Q: What does HSE give for rhombohedral MgCd3SeTe3 (space group No. 160) ([11-20]–[0001] shear strain: +2.4%)?
A: The lowest optical phonon at the zone centre (negative if imaginary) is 25.23 cm⁻¹.

Task: estimate the r2SCAN+U result for trigonal Cu2CoCrO4 (space group No. 164).
Answer: vibrational free energy (50 K) 73 meV/atom, vibrational free energy (100 K) 72 meV/atom, vibrational free energy (200 K) 64 meV/atom, vibrational free energy (298 K) 49 meV/atom, vibrational free energy (600 K) -31 meV/atom and vibrational free energy (1000 K) -192 meV/atom

Task: estimate the r²SCAN result for La2Ag2In3 (space group Cmcm).
Answer: field gradient Vzz (Ag) -4.40 ×10²¹ V/m² and field gradient's asymmetry (Ag) 0.21

Task: estimate the r2SCAN+rVV10 result for orthorhombic AsSe (arsenic monoselenide) (space group No. 51).
Answer: interband ε2 (0.5 eV) 0.04, interband ε2 (0.75 eV) 0.10, interband ε2 (1 eV) 0.42, interband ε2 (1.25 eV) 0.48, interband ε2 (1.5 eV) 0.78 and interband ε2 (2 eV) 3.2

Task: estimate the r²SCAN result for hexagonal SrLaAl (space group No. 194).
Answer: interband ε2 (3 eV) 9.3 and interband ε2 (5 eV) 7.3

Task: estimate the GAM result for Mo2RhAl (space group Pmmm).
Answer: volume 14.9 Å³/atom

Task: estimate the r²SCAN result for tetragonal IrCuIn4 (space group No. 123).
Answer: states at Fermi level with spin-orbit coupling 0.47 per eV per atom

Q: What does r²SCAN give for monoclinic CaMgAu4 (space group No. 12)?
A: The wavelength (dip in reflectance) is 700 nm and the reflectance (dip in reflectance) is 62 %.